First-principles data

Crystal; Space group; System; Functional; Remark; net spin moment [Bohr magnetons per atom]
tetragonal CoLuPO; #129; +0.75% (001) biaxial strain; r2SCAN+rVV10; -; 0.13
orthorhombic Ga2S3 (gallium sesquisulfide); #44; -; HSE; -; 0.00
orthorhombic TiPoO4; #18; -; r2SCANh; -; 0.00
TiTaO4; P2/c; -; PBEsol+U; -; 0.17
Zn4Pd5Pt4; -; thin film exposing the (110) face, thickness t ≈ 14 Å (ordered-cell indices), Ni substitution at the outermost Pt sites; HSE; -; 0.09
hexagonal IrGd; #194; -; PBEsol+U; -; 3.52
cubic perovskite rubidium cobalt trifluoride; -; -; r2SCAN+D4; in its own antiferromagnetic order; 0.00
monoclinic Al2Zn2MgTe6; #5; -; r2SCAN+rVV10; -; 0.00